According to DFT (LDA), 8H-ZnS ((0001) plane strained biaxially by -3%) has a hole effective mass (harmonic mean over directions) of 0.427 m₀, a strain energy of 18.52 meV/atom and an average of the two in-plane principal stresses (tension taken as positive) of -5.399 GPa. As measured, unstrained ZnS (phase not stated) has a hole mass of 0.58 m_e (300 K, zincblende and wurtzite not distinguished).
According to mBJ, O3-NaCoO2 (R-3m) (+1% biaxial strain in the (0001) plane) (remark: doubtful) has a hole effective mass (harmonic mean over directions) of 3.617 m₀.
At the GLLB-SC level, CdZnTe₂ (P3m1) shows a hole effective mass (harmonic mean over directions) of 0.242 m₀.
According to DFT (LDA), KScF₄ (I4̄m2) has a hole effective mass (harmonic mean over directions) of 3.463 m₀.
According to r2SCAN+SOC, antifluorite Li₂Se (at 6 GPa) has a hole effective mass (harmonic mean over directions) of 0.558 m₀.
According to DFT-PBE, SnZrGe₂O₈ (Pmm2) has a hole effective mass (harmonic mean over directions) of 1.649 m₀.
According to DFT-PBEsol, B₂AsSb (R3m) has a hole effective mass (harmonic mean over directions) of 0.222 m₀, a Voigt–Reuss–Hill shear modulus of 101.2 GPa, a VRH-averaged elastic modulus E of 236.5 GPa, an elastic constant C11 of 261.5 GPa and an elastic constant C12 of 51.26 GPa.
At the optB88-vdW level, Sn₂SSe₃ (P2/m) ((001) plane strained biaxially by +2.4%) (remark: doubtful: the gap is so narrow that the bands may be inverted) shows a hole effective mass (harmonic mean over directions) of 0.467 m₀.